ordered Cd0.5Zn0.5S in Pmc21, No. 26, free carriers (electrons) by HSE06 + spin-orbit coupling -> Seebeck coefficient at 300 K (doping 1e+18 per cm³) -281 μV/K, Seebeck coefficient at 300 K (doping 1e+19 per cm³) -112 μV/K, Seebeck coefficient at 300 K (doping 1e+20 per cm³) -29 μV/K
SrNiTeO6 in P312, No. 149, hole carriers by r2SCAN+U + spin-orbit coupling (remark: The holes are so heavy that they may hop rather than move in bands, which the calculation assumes) -> Seebeck coefficient at 300 K (doping 1e+18 per cm³) 738 μV/K, Seebeck coefficient at 300 K (doping 1e+19 per cm³) 540 μV/K, Seebeck coefficient at 300 K (doping 1e+20 per cm³) 346 μV/K, Seebeck coefficient at 300 K (doping 1e+21 per cm³) 170 μV/K